Sr2NiRhO6 (space group I4/m, #87), double counting: following, kelvin: 600
functional: PBEsol+DMFT at 600 K, paramagnetic
DMFT bandgap E_g in the PM phase: 0.4 eV
largest persistent on-site moment along one axis in the paramagnetic DMFT solution: 2.2 μ_B
largest instantaneous local magnetic moment along one axis from DMFT: 2.59 μ_B

magnesium-doped GaAs with a dopant concentration of 10^17.3 cm⁻³, annealed at 600 °C after growth at 1000 °C, an anion share of 0.37 and a hydrogen partial pressure of 10^−4 bar
functional: VASP (PBEsol)
remark: in holes, at the solubility limit
log10 of the doping limit in cm⁻³: 19.90

Ga2AlAs3 (space group I-4m2, #119), +2.25% uniaxial strain parallel to [100]
functional: revPBE+D3(BJ)
harmonic mean of the directional hole effective masses: 0.126 m_0

AgO2 (space group P42/mnm, #136)
functional: DFT (r2SCAN)
net magnetic moment μ: 0.00 μ_B/atom